Computed values

Calculations on a Sb₂S₃ (100)/hexagonal GaN (11-20) stack with r2SCAN+rVV10 yield a separation work of 0.99 J/m^2, a closest atomic contact across the interface of 2.15 Å and an interfacial dipole shift of 0.26 eV. Calculations on a Tb (0001)/TmIn₃ (100) stack, fit 3 with r2SCAN+rVV10 yield a separation work of 2.67 J/m^2, a closest atomic contact across the interface of 3.11 Å and a Φ(Tb) − Φ(TmIn₃) of -0.962 eV. Calculations on F-43m CuCl(110) on Pn-3m SiC2N4(110) with r2SCAN+rVV10 yield a separation work of 0.24 J/m^2, a closest atomic contact across the interface of 1.91 Å and an interfacial dipole shift of 0.16 eV. Calculations on a Pd (111)/InN (0001)A stack with r2SCAN+rVV10 (remark: this method failed a lab check: work of separation) yield a separation work of 3.12 J/m^2. With r2SCAN+rVV10, we obtain for C-terminated tungsten carbide-type WC (0001) covered by Al₃Sc (111) (remark: this method failed its lab check) an ideal work of separation (W_sep) of 6.58 J/m^2, a work of adhesion (limited to the metal's work of cohesion) of 3.00 J/m^2 and a contact angle (CA) of 0 deg. Calculations on a MgAg (110)/Na₃P (10-11) stack with r2SCAN+rVV10 (remark: this method failed a lab check: work of separation) yield a separation work of 0.75 J/m^2. With r2SCAN+rVV10, we obtain for an Au (111)/TbN (100) stack (remark: this method failed a lab check: work of separation) a separation work of 1.51 J/m^2. With r2SCAN+rVV10, we obtain for a MoP (10-10)/Ba₂ZnSb₂ (010) stack (remark: this method failed a lab check: work of separation) a separation work of 1.01 J/m^2. With r2SCAN+rVV10, we obtain for a ScPt (110)/CaSb₂O₆ (11-20) stack (remark: this method failed a lab check: work of separation) a separation work of 3.29 J/m^2. With r2SCAN+rVV10, we obtain for a Nb₃Pt (100)/TlF₃ (101) stack (remark: this method failed a lab check: work of separation) a separation work of 4.76 J/m^2. Calculations on a MnO (100)/InP (110) stack with r2SCAN+rVV10 yield a separation work of 0.564 J/m^2, a closest atomic contact across the interface of 2.66 Å and an interfacial dipole shift of -0.429 eV. With r2SCAN+rVV10, we obtain for R-3m RbHoSe2(10-14) on P-3m1 Cs2PtC2(10-10) a separation work of 0.22 J/m^2, a closest atomic contact across the interface of 3.32 Å and an interfacial dipole shift of 0.76 eV. With r2SCAN+rVV10, we obtain for a Mg (0001)/TaO₂ (100) stack a separation work of 1.12 J/m^2, a closest atomic contact across the interface of 1.98 Å and a Φ(Mg) − Φ(TaO₂) of -0.784 eV. With r2SCAN+rVV10, we obtain for Ni(001) on TiO2(001) (brookite structure) (remark: this method failed a lab check: a work of adhesion's change between two substrates) an ideal work of separation (W_sep) of 1.80 J/m^2, a work of adhesion (limited to the metal's work of cohesion) of 1.80 J/m^2 and a contact angle (CA) of 113 deg. Measurements on Ni on TiO2 find a work of adhesion of 1.76 J/m² (liquid metal, sessile drop). Calculations on an AlInAs₂ (100) [zincblende (110)]/MoSe₂ (0001) stack, fit 2 with r2SCAN+rVV10 yield a separation work of 0.275 J/m^2, a closest atomic contact across the interface of 3.44 Å and an interfacial dipole shift of 0.00367 eV. Calculations on a VN (100)/LaCuO₂ (01-12) stack with r2SCAN+rVV10 (remark: this method failed a lab check: work of separation) yield a separation work of 1.16 J/m^2. With r2SCAN+rVV10, we obtain for a Sn (101)/BAs (111)B stack (remark: this method failed a lab check: work of separation) a separation work of 1.47 J/m^2. With r2SCAN+rVV10, we obtain for a Zr₉S₂ (001)/Nb (100) stack a separation work of 3.79 J/m^2, a closest atomic contact across the interface of 2.68 Å and a Φ(Zr₉S₂) − Φ(Nb) of 0.00 eV. Calculations on a Pt (100)/TiAl (001) stack, fit 4 with r2SCAN+rVV10 yield a separation work of 6.39 J/m^2, a closest atomic contact across the interface of 2.41 Å and a Φ(Pt) − Φ(TiAl) of 1.12 eV. Calculations on a TiAl (110)/ZrSiO₄ (100) stack with r2SCAN+rVV10 (remark: this method failed a lab check: work of separation) yield a separation work of 1.30 J/m^2. Calculations on bilayer ZrNbS₄ with r2SCAN+rVV10 (remark: this method failed a lab check: work of separation) yield an interfacial work of separation of 0.322 J/m^2. Calculations on an Au (100)/Ba₂CaWO₆ (001) stack with r2SCAN+rVV10 (remark: this method failed a lab check: work of separation) yield a separation work of 0.98 J/m^2. With r2SCAN+rVV10, we obtain for R3m MoS2(0001) on I41/a SrWO4(101) a separation work of 0.32 J/m^2, a closest atomic contact across the interface of 2.84 Å and an interfacial dipole shift of 0.27 eV. With r2SCAN+rVV10, we obtain for a PtSn₂ (110)/Cu (110) stack, fit 3 a separation work of 2.26 J/m^2, a closest atomic contact across the interface of 2.60 Å and a Φ(PtSn₂) − Φ(Cu) of -0.206 eV. Calculations on R-3m Sb(0001) on Pm-3m LaPd3(111) with r2SCAN+rVV10 yield a separation work of 1.58 J/m^2, a closest atomic contact across the interface of 2.64 Å and a Φ(Sb) − Φ(LaPd₃) of 0.891 eV. Calculations on a Tc (10-10)/BP (110) stack with r2SCAN+rVV10 (remark: this method failed a lab check: work of separation) yield a separation work of 3.87 J/m^2. With r2SCAN+rVV10, we obtain for a Fe (110)/cubic La₂O₃ (110) stack (remark: this method failed a lab check: work of separation) a separation work of 1.25 J/m^2. Calculations on a BaO₂ (001)/CeO₂ (110) stack with r2SCAN+rVV10 yield a separation work of 1.17 J/m^2, a closest atomic contact across the interface of 2.34 Å and an interfacial dipole shift of 0.255 eV. With r2SCAN+rVV10, we obtain for a Pd (100)/Y₂BiO₂ (001) stack a separation work of 3.74 J/m^2, a closest atomic contact across the interface of 3.04 Å and a Φ(Pd) − Φ(Y₂BiO₂) of 1.15 eV. With r2SCAN+rVV10, we obtain for an Al₅C₃N (0001)/Cu₂O (111) stack a separation work of 1.53 J/m^2, a closest atomic contact across the interface of 1.86 Å and an interfacial dipole shift of -0.66 eV. Calculations on a Sr₃P₂O₈ (0001)/ZnO (10-10) stack with r2SCAN+rVV10 yield a separation work of 0.97 J/m^2, a closest atomic contact across the interface of 2.06 Å and an interfacial dipole shift of -2.06 eV. Calculations on P-3m1 MgCl2(0001) on Fm-3m KCl(110), fit 3 with r2SCAN+rVV10 yield a separation work of 0.163 J/m^2, a closest atomic contact across the interface of 3.43 Å and an interfacial dipole shift of -0.167 eV.